Simulation summary

[r2SCAN+rVV10] AuPb3 (I-42m), (211) surface: γ_surf = 0.60 J m⁻²
[r2SCAN+rVV10] C10H8CuN2O6V2 (P-1): EFG V_zz (Cu) = 13.8 ×10²¹ V/m², η_Q(Cu) = 0.79, abs(C_Q) for Cu = 73.3 MHz, Cu NQR frequency ν_NQR (highest line) = 40.2 MHz
[r2SCAN+SOC] Ta3B2 (P4/mbm), hole-type charge carriers (remark: The undoped crystal's own electrons and holes change the coefficient by 10 μV/K or more up to 10²¹ per cm³ at 300 K, up to 10²¹ at 600 K and up to 10²¹ at 900 K, and the second set's often at heavier doping and lower temperature too. Those values hang on the overlap, and on giving electrons and holes the same relaxation time. r2SCAN can close a real gap): S (300 K, doping 1e+18 cm⁻³) = 5 uV/K, S (300 K, doping 1e+19 cm⁻³) = 5 uV/K, S (300 K, doping 1e+20 cm⁻³) = 5 uV/K, S (300 K, doping 1e+21 cm⁻³) = 4 uV/K
[r2SCAN+D3(BJ)] Ti2Sn3S6Se4 (C2/m): enthalpy of formation = -0.84 eV atom⁻¹
[r2SCAN+rVV10 and r2SCAN] Ag2ZnI4 (Pmn21): stiffness matrix element C44 = 5.9 GPa, stiffness matrix element C55 = 5.7 GPa, stiffness matrix element C66 = 5.2 GPa
[r²SCAN] Hf2ZrAgN (P4/mmm): 5d orbital population per Hf atom (occupied states) = 2.9, occupied Hf 5d band centre relative to E_F = -2.40 eV, 4d orbital population per Zr atom (occupied states) = 2.9, occupied Zr 4d band centre relative to E_F = -2.27 eV, 4d orbital population per Ag atom (occupied states) = 9.6, occupied Ag 4d band centre relative to E_F = -5.17 eV
[r²SCAN] simple cubic Sn: stiffness matrix element C11 = 121 GPa, stiffness matrix element C12 = 19.5 GPa, stiffness matrix element C44 = 5.6 GPa
[r²SCAN] LaZn2 (P6/mmm): absorption cross section per particle volume (C_abs/V) for a small sphere immersed in water, 400 to 700 nm = 27 μm²/μm³, absorption cross section per particle volume (C_abs/V) for a small sphere immersed in water, 700 to 1350 nm = 4.9 μm²/μm³
[r2SCAN+U] LaCrSeO6 (P-31c), at 300 kelvin: wavenumber below which modes carry 50% of the heat in a polycrystal with 100 nm grains = 90 cm^-1, wavenumber below which modes carry 90% of the heat in a polycrystal with 100 nm grains = 345 cm^-1
[r²SCAN] BaSr3In3 (R-3m): average imaginary part of the interband relative permittivity (800–2500 nm) = 26
[r2SCAN+rVV10] LaTiSbS6 (P21/m), no spin: calculated E_g = 0.88 eV
[r²SCAN] CaMg6ZnO8 (P4/mmm): electron effective mass m* = 0.36 m0
[r2SCAN+rVV10] PtTe2 (Pnma): CIELAB lightness L* = 82, a* (CIELAB colour) = -1, CIE 1976 b* coordinate = 1, C*_ab = 2
[r²SCAN] Hf2ZrRh (P4/mmm): width of the hyperbolic region = 0.00 eV, average imaginary part of the interband relative permittivity (800–2500 nm) = 43
[r²SCAN] NiCu5Zn2 (Pbam): average Bader charge of Ni = -0.18 e, average Bader charge of Cu = -0.07 e, average Bader charge of Zn = 0.25 e
[DD-RSH-CAM] MgZnTe2 (I-42d), Al_Mg center: (−1/+1) level relative to the valence band maximum = 2.76 eV, (−1/+1) level's depth below the conduction band minimum = 0.60 eV
[PBEsol+DMFT] LaCoIn5 (P4/mmm): largest long-lived d-shell local moment in the paramagnetic state = 0.168 μ_B, maximum instantaneous local moment of a d shell = 1.414 μ_B, quasiparticle mass enhancement = 1.206
[r2SCAN+rVV10 with HSE06 band edges] I4/m XeIF7(001) on I-4 Cu2ZnSnS4(001): band offset VBM(XeIF7) − VBM(Cu2ZnSnS4) = -0.928 eV, band offset CBM(XeIF7) − CBM(Cu2ZnSnS4) = 2.44 eV
[QSGW with the vertex] Na2Ga2GeS6 (Fdd2), r2SCAN-optimized structure: calculated E_g = 4.84 eV; vs experimental value: band gap 3.29 eV (orthorhombic)
[r2SCAN+U] InAl2TiO6 (P1): volume = 9.9 Å3/atom
[r2SCAN+U] quadruple perovskite CaCu3Mn4O12 (Im-3): magnetic moment per atom = 0.45 μ_B/atom
[r²SCAN] DyCo6Ge6 (P6/mmm): imaginary part of the interband dielectric function at 3 eV = 14, imaginary part of the interband dielectric function at 5 eV = 14
[r²SCAN] La6SnGe (P4/mmm), V_Ge⁰ center, 32-atom host supercell: DOS within ~0.4 eV of E_F = 1.180 states/eV per atom
[OFR2] RuO3 (P6_322): DOS within ~0.4 eV of E_F = 0.451 states/eV per atom